- monoclinic MgZn₄O₅ (C2/m, #12): SCAN+rVV10 (remark: doubtful: it includes the strain energy of another functional's geometry) formation energy -1.89 eV per atom
- hexagonal ScNbB₄ (P6/mmm, #191): r2SCAN (remark: metallic, and in good metals electrons carry most of the heat) electronic thermal conductivity by Wiedemann Franz at 300 K 91 W/(m K), bulk over shear modulus 1.00, longitudinal sound speed 10.4 km/s, transverse sound speed 6.81 km/s, mean sound speed 7.46 km/s, Debye temperature 1048 K, minimum lattice thermal conductivity 3.0 W/(m K)
- orthorhombic HfNi₆Ga₆ (Immm, #71): r2SCAN volume 13.0 Å³ per atom
- NaTl3In2Cl6 (C2/m): r2SCAN+rVV10 mean electron effective mass 0.44 electron masses
- orthorhombic CsNpSeF₂ (Cmcm, #63): r2SCAN+rVV10 calculated band gap with spin-orbit coupling 0.00 eV
- monoclinic AuPO₄ (C2/c, #15): r2SCAN+rVV10 net magnetic moment 0.00 μB per atom
- monoclinic Te₄As₃PSe₂ (Cm, #8): PET-OMAD-S+D3(BJ) (machine-learned potential) volume 23.6 Å³ per atom
- monoclinic Pd₈SbTe₂ (C2/m, #12): r2SCAN formation energy -0.32 eV per atom
- monoclinic C₁₀H₁₂N₆O (C2/c, #15): r2SCAN+rVV10 mean Bader charge (C) 0.61 e, mean Bader charge (H) 0.09 e, mean Bader charge (O) -0.52 e, mean Bader charge (N) -1.10 e
- trigonal Ba₃PbFe₂O₉ (P3̄m1, #164): r2SCAN+U field gradient Vzz (Pb) -2.64 ×10²¹ V/m², field gradient's asymmetry (Pb) 0.00, field gradient Vzz (Fe) 0.29 ×10²¹ V/m², field gradient's asymmetry (Fe) 0.00
- orthorhombic C₂H₅ClZn (Pbca, #61): r2SCAN+rVV10 energy above hull 103 meV/atom, cohesive energy 3.66 eV/atom, density 2.24 g/cm³
- tetragonal Ca₂Pt₃CuGa₄ (P4̄m2, #115): r2SCAN plasma frequency 4.88 eV, rms Fermi velocity 6.09 ×10⁵ m/s, resistivity times mean free path 13.2 ×10⁻¹⁶ Ω m², lowest plasma frequency 3.74 eV, highest plasma frequency 5.36 eV, resistivity times mean free path along best axis 10.6 ×10⁻¹⁶ Ω m²
- monoclinic BaCa₂F₆ (C2/m, #12): r2SCAN elastic constant (C44) 20.3 GPa, elastic constant (C55) 26.7 GPa, elastic constant (C66) 4.2 GPa, elastic constant (C15) 2.2 GPa, elastic constant (C25) 5.2 GPa, elastic constant (C35) -4.5 GPa
- trigonal BaSr₂As₂ (P3̄m1, #164), at 600 K: r2SCAN+rVV10 lattice thermal conductivity within one 100 nm grain (a) 0.89 W/(m K), lattice thermal conductivity within one 100 nm grain (b) 0.89 W/(m K), lattice thermal conductivity within one 100 nm grain (c) 0.95 W/(m K)
- MnCo2Sn (Fm-3m): PBEsol+DMFT largest lasting moment of a d shell in the paramagnet 3.561 μB, largest instantaneous moment of a d shell 3.710 μB
- α-B₂O₃: diffusion Monte Carlo on cohesion (with LDA's fixed nodes, against r2SCAN) correction by diffusion Monte Carlo to the cohesive energy -0.01 eV per atom
- monoclinic Ag₂Ga₂Sn (C2/m, #12): r2SCAN elastic constant (C11) 127 GPa, elastic constant (C12) 55.5 GPa, elastic constant (C13) 65.5 GPa, elastic constant (C22) 80.9 GPa, elastic constant (C23) 53.2 GPa, elastic constant (C33) 70.7 GPa
- rhombohedral InP₃ (R3̄m, #166): r2SCAN plasma energy 1.7 eV, root mean square Fermi speed 0.47 ×10⁶ m/s, coupling weighted logarithmic mean phonon energy 17 meV, coupling weighted root mean square phonon energy 26 meV, lambda times mean square phonon energy 110 meV², phonon energy below which half of lambda lies 19 meV
- triclinic KTlS₄ (P1, #1): r2SCAN+rVV10 energy above hull 55 meV/atom, cohesive energy 3.08 eV/atom, density 4.00 g/cm³, formation energy with spin-orbit coupling -0.456 eV/atom
- monoclinic La₂AgP₂O (C2/m, #12): HSE06 calculated least direct gap 0.64 eV, calculated band gap with spin-orbit coupling 0.56 eV
- cubic TaFe₂ (Fd3̄m, #227): optB88-vdW density of states within about 0.2 eV of the Fermi level 1.338 states/eV per atom, spin polarisation near the Fermi level -18.44 %, largest spin moment on one atom 1.351 μB
- tetragonal SrMoO₄ (001) covered by tetragonal WO₃ (001): r2SCAN+rVV10 work of separation 0.770 J/m², shortest distance across 2.13 Å, interface dipole 0.881 eV
- tetragonal Ag₂CdSiTe₄ (I4̄2m, #121), vacancy on the Ag sublattice (V_Ag), in the growth that favours it most: r2SCAN+rVV10 with HSE06 band edges formation energy with Fermi level at valence band top (charge 0) 0.44 eV, formation energy with Fermi level at valence band top (charge -1) 0.48 eV
- orthorhombic Rb₂Np₂O₇ (Imma, #74): r2SCAN energy above hull 0.0 meV/atom, cohesive energy 5.62 eV/atom, density 6.60 g/cm³, formation energy with spin-orbit coupling -2.921 eV/atom [lab value: Rb2Np2O7 (phase not stated): formation enthalpy = -2914 kJ/mol, or -2.7456 eV/atom (298.15 K)]